DFT results

[r²SCAN] glassy Si₀.₄₉Ta₀.₄₁Ti₀.₁O₂.₂₀₅ (remark: a learned potential made the glass): calculated E_gap (incl. tail states) = 3.701 eV
[r²SCAN] glassy Si₀.₆₇Y₀.₁₂Al₀.₁₁La₀.₁OxNy (N/(N+O) = 0.11) (remark: a learned potential made the glass): calculated E_gap (incl. tail states) = 3.582 eV